Task: estimate the PET-OMat-S (machine-learned potential) result for WFeSe4 (P2/c).
Answer: volume of the conventional unit cell 224.8 Å³, number of atoms in the cell 12 and volume per atom 18.73 Å³

Task: estimate the MACE-MPA-0 (machine-learned potential) result for TiC (P-6m2).
Answer: volume of the conventional unit cell 21.39 Å³ and number of formula units Z 1

Q: What does r²SCAN give for BaCaRh4In2 (P2/m)?
A: The unit cell volume is 195.4 Å³ and the number of formula units Z is 1.

Q: What does r2SCAN+D3(BJ)-ATM give for ordered In0.5Ga0.5As (P-4m2)?
A: The unit cell volume is 201.9 Å³ and the number of atoms in the cell is 8.

Task: estimate the r²SCAN result for La5Si2Te (I4/mcm).
Answer: cell volume V 966.4 Å³ and number of atoms in the cell 32

Task: estimate the optB88-vdW result for NbVN2 (P-6m2).
Answer: volume of the unit cell 39.84 Å³ and number of formula units Z 1

Task: estimate the r2SCAN+rVV10 result for Ir4Ga3As3Se6 (R-3).
Answer: volume of the unit cell (hexagonal axes) 1901 Å³ and number of formula units Z 6

Q: What does MS0 give for Ag3CuBr4 (P-43m)?
A: The cell volume (8 atoms) is 226.9 Å³.

Task: estimate the PET-OMAD-S (machine-learned potential) result for InSbTe2 (Imma).
Answer: unit-cell volume (32 atoms) 961.5 Å³

Task: estimate the r²SCAN result for CuRe4Hf5 (P4/mmm).
Answer: volume of the conventional unit cell 173.5 Å³ and number of atoms in the cell 10

Task: estimate the PET-OMat-S (machine-learned potential) result for NbMo2CN2 (P-6m2).
Answer: unit-cell volume 63.29 Å³ and number of formula units Z 1

Q: What does r2SCAN+rVV10 give for Al2Te2Se (Cc)?
A: The conventional cell volume is 598.4 Å³ and the number of formula units Z is 4.

Task: estimate the r²SCAN result for FeY2Li2S5 (P2_1/m).
Answer: cell volume V 816.0 Å³ and number of atoms in the cell 40

Task: estimate the r²SCAN result for NbTiO3N (P2_1).
Answer: cell volume (12 atoms) 131.5 Å³ and volume per atom 10.96 Å³

Q: What does LC-ωPBE give for ScLuSe2O6F2 (Pm)?
A: The unit cell volume is 182.4 Å³ and the number of atoms in the cell is 12.

Task: estimate the revPBE+D3 result for tetragonal Nb5Ge3.
Answer: unit cell volume 511.0 Å³ and number of atoms in the cell 32

Q: What does r2SCAN+D3(BJ) give for C5H10N2O5 (C2/c)?
A: The unit-cell volume (Z = 4) is 749.1 Å³.

Q: What does LDA give for rhombohedral TiBaO3 (R3m)?
A: The conventional cell volume (hexagonal axes) is 185.6 Å³, the number of atoms in the cell is 15 and the volume per atom is 12.37 Å³.

Task: estimate the SevenNet-l3i5 (machine-learned potential) result for Sr2AgAuCo2Si4 (C222).
Answer: unit cell volume (20 atoms) 366.2 Å³

Task: estimate the GFN1-xTB (tight binding) result for InAs (Pa-3).
Answer: cell volume V 384.5 Å³, number of formula units Z 8 and volume per atom 24.03 Å³

Q: What does r²SCAN give for Al5Ir3 (C2/c)?
A: The unit cell volume (Z = 4) is 466.2 Å³ and the volume per atom is 14.57 Å³.

Task: estimate the r2SCAN+rVV10 result for Co2SrSiP (I4mm).
Answer: cell volume V 161.8 Å³ and number of formula units Z 2

Q: What does r²SCAN give for BaK (P-3m1)?
A: The unit cell volume (Z = 3) is 431.4 Å³.

Q: What does r2SCAN+rVV10 give for NbCsTe3 (C222_1)?
A: The unit cell volume is 709.0 Å³ and the number of formula units Z is 4.

Task: estimate the Stillinger-Weber (force field) result for Zn5S4Te (I-4m2).
Answer: unit cell volume 433.6 Å³, number of formula units Z 2 and volume per atom 21.68 Å³

Q: What does PET-MAD-S 1.6 (machine-learned potential) give for AlGaNAs (R3m)?
A: The volume of the conventional unit cell (hexagonal axes) is 192.5 Å³, the number of formula units Z is 3 and the volume per atom is 16.04 Å³.

Task: estimate the MACE-MPA-0 (machine-learned potential) result for BaSr2Mg (P4mm).
Answer: volume of the conventional unit cell (4 atoms) 191.4 Å³ and volume per atom 47.84 Å³

Task: estimate the vdW-DF-cx result for ordered In0.5Ga0.5Se (R3m).
Answer: unit-cell volume (hexagonal axes, 12 atoms) 329.5 Å³

Task: estimate the PBEsol result for PtK2I2Br2 (Cmmm).
Answer: cell volume V (14 atoms) 505.4 Å³

Q: What does SevenNet-0 (machine-learned potential) give for HfCdCu2Se2Te2 (Fmm2)?
A: The cell volume V is 892.1 Å³ and the number of formula units Z is 4.

Q: What does PBEsol give for TiCuAl (P63/mmc)?
A: The unit-cell volume (6 atoms) is 85.89 Å³.

Task: estimate the BEEF-vdW result for GaZnAuTi (P-1).
Answer: volume of the conventional unit cell (4 atoms) 65.48 Å³ and volume per atom 16.37 Å³